Task: estimate the PBEsol+DMFT result for VSn3S7Se [P3m1].
Answer: γel 74.60 mJ/(mol K²)

Task: estimate the r²SCAN+rVV10 result for La6S4Sb [Cmcm, No. 63].
Answer: energy above the convex hull 46 meV atom⁻¹, E_coh 5.72 eV/atom, density of states at the Fermi level 0.68 per eV per atom, bare electronic specific heat coefficient γ 17.5 mJ/(mol K²), volumetric mass density 5.86 g cm⁻³ and spin-orbit-corrected formation energy per atom -2.046 eV/atom

Task: estimate the r2SCAN meta-GGA result for Ce2Ga12Ni [P4/nbm, No. 125].
Answer: energy above the convex hull 0.0 meV atom⁻¹, E_coh 3.56 eV/atom, density of states at the Fermi level 0.30 per eV per atom, bare electronic specific heat coefficient γ 10.8 mJ/(mol K²) and volumetric mass density 7.01 g cm⁻³

Q: What does r2SCAN meta-GGA give for AuPt2Y3 [Cmmm, No. 65]?
A: The energy above the convex hull is 72 meV atom⁻¹, the E_coh is 5.68 eV/atom, the density of states at the Fermi level is 0.59 per eV per atom, the bare electronic specific heat coefficient γ is 8.34 mJ/(mol K²), the volumetric mass density is 10.87 g cm⁻³ and the spin-orbit-corrected formation energy per atom is -1.137 eV/atom.

Task: estimate the r2SCAN meta-GGA result for MnPt7 [Fm-3m, No. 225].
Answer: entropy of lattice vibrations at 50 K 40.8 J/(mol K), entropy of lattice vibrations at 100 K 122.4 J/(mol K), entropy of lattice vibrations at 200 K 240.8 J/(mol K), entropy of lattice vibrations at 298 K 316.8 J/(mol K), entropy of lattice vibrations at 600 K 453.6 J/(mol K) and entropy of lattice vibrations at 1000 K 555.2 J/(mol K)

Task: estimate the r2SCAN meta-GGA result for BaCu2Rh3 [P6/mmm, No. 191].
Answer: energy above the convex hull 46 meV atom⁻¹, E_coh 4.41 eV/atom, density of states at the Fermi level 0.62 per eV per atom, bare electronic specific heat coefficient γ 8.76 mJ/(mol K²) and volumetric mass density 9.14 g cm⁻³

Task: estimate the r2SCAN meta-GGA result for C2FeSc [P4/nmm, No. 129].
Answer: energy above the convex hull 39 meV atom⁻¹, E_coh 6.27 eV/atom, density of states at the Fermi level 0.27 per eV per atom, bare electronic specific heat coefficient γ 2.56 mJ/(mol K²) and volumetric mass density 5.00 g cm⁻³

Q: What does r2SCAN meta-GGA give for NbTa2Zn [P21/m, No. 11]?
A: The energy above the convex hull is 72 meV atom⁻¹, the E_coh is 5.98 eV/atom, the density of states at the Fermi level is 0.88 per eV per atom, the bare electronic specific heat coefficient γ is 8.28 mJ/(mol K²), the volumetric mass density is 12.63 g cm⁻³ and the spin-orbit-corrected formation energy per atom is -0.029 eV/atom.

Task: estimate the r2SCAN meta-GGA result for FLa3O8Si2 [C2/c, No. 15].
Answer: entropy of lattice vibrations at 50 K 22 J/(mol K), entropy of lattice vibrations at 100 K 80 J/(mol K), entropy of lattice vibrations at 200 K 193 J/(mol K), entropy of lattice vibrations at 298 K 287 J/(mol K), entropy of lattice vibrations at 600 K 489 J/(mol K) and entropy of lattice vibrations at 1000 K 657 J/(mol K)

Q: What does DFT (PBEsol) give for WC-type NbN [P-6m2] (at 5 GPa)?
A: The entropy (298.15 K) is 27.26 J/(mol K).
As measured, NbN (phase not stated) at ambient pressure has a standard entropy of 34.5 J/(mol K) (298 K).

Q: What does PBEsol+DMFT give for ordered W0.5Mo0.5Si2C3 [P3m1, No. 156]?
A: The γel is 3.432 mJ/(mol K²).

Task: estimate the r²SCAN+rVV10 result for CuIn3Sb2Te2 [P-4m2, No. 115].
Answer: entropy of lattice vibrations at 50 K 66.4 J/(mol K), entropy of lattice vibrations at 100 K 153.6 J/(mol K), entropy of lattice vibrations at 200 K 273.6 J/(mol K), entropy of lattice vibrations at 298 K 349.6 J/(mol K), entropy of lattice vibrations at 600 K 486.4 J/(mol K) and entropy of lattice vibrations at 1000 K 588.0 J/(mol K)

Q: What does PBEsol+DMFT give for Zr3TiFe2As3 [Amm2]?
A: The γel is 84.033 mJ/(mol K²).

Task: estimate the r2SCAN meta-GGA result for Cu2GdO4 [C2/c, No. 15].
Answer: 300 K volume 11.23 Å^3/atom, crystal density (300 K) 7.36 g cm⁻³, static-lattice bulk modulus 167 GPa, B(0 K) 163 GPa, B(300 K) 161 GPa and constant-pressure heat capacity at 300 K 138.6 J/(mol K)

Q: What does r2SCAN meta-GGA give for GeSb2Ti6 [P-62m, No. 189]?
A: The energy above the convex hull is 0.0 meV atom⁻¹, the E_coh is 4.73 eV/atom, the density of states at the Fermi level is 0.37 per eV per atom, the bare electronic specific heat coefficient γ is 7.92 mJ/(mol K²), the volumetric mass density is 6.19 g cm⁻³ and the spin-orbit-corrected formation energy per atom is -0.607 eV/atom.

Task: estimate the PBEsol+DMFT at 600 K with a fixed double counting result for In5Ni3Tm2 [Cmc21, No. 36] (remark: 4f levels left out).
Answer: percentage of magnetic-ion-derived states at the poorer edge of the DMFT gap Eg, reported as 0 if Eg is zero or set by a wide band 0.00 % and electronic heat capacity coefficient by DMFT 13.7 mJ/(mol K²)